According to r2SCAN, monoclinic sodium lithium arsenide NaLiAs2 (space group P21/c) has a cell volume of 351.4 Å³, a number of formula units Z of 4 and a volume per atom of 21.96 Å³.

At the HSE06 level, Ir16NiPt (space group C2/m) shows a conventional cell volume (Z = 2) of 499.9 Å³.

According to r2SCAN+rVV10, orthorhombic barium copper oxide Ba2CuO3 (space group Immm) has a unit cell volume (Z = 2) of 201.4 Å³ and a volume per atom of 16.78 Å³.

According to PBE, Hf4TiO10 (space group C2/m) has a unit cell volume of 315.8 Å³, a number of formula units Z of 2 and a volume per atom of 10.53 Å³.

At the LDA level, hexagonal boron arsenide (space group P-6m2) shows a volume of the conventional unit cell (4 atoms) of 70.81 Å³.

According to r2SCAN, In4AlBi5 (space group I-4) has a volume of the unit cell of 743.5 Å³ and a number of atoms in the cell of 20.

At the PET-OMat-S (machine-learned potential) level, Ti6Cu4InPb5 (space group Amm2) shows a unit cell volume of 606.2 Å³ and a number of atoms in the cell of 32.

At the GAM level, tetragonal intermetallic Hf2Ru (space group P4/mmm) shows a cell volume V (6 atoms) of 113.5 Å³.

At the r2SCAN+rVV10 level, monoclinic Cd3SeS2 (space group Cc) shows a unit cell volume (24 atoms) of 626.4 Å³ and a volume per atom of 26.10 Å³.

According to PBEsol, TiNiAl4 (space group P2/c) has a cell volume (12 atoms) of 173.5 Å³.

According to LDA, CuBi (space group Pmma) has a cell volume (Z = 4) of 167.1 Å³.

According to r2SCAN+rVV10, BaNi2Ge2 (space group I4/mmm) has a cell volume V of 199.3 Å³ and a number of atoms in the cell of 10.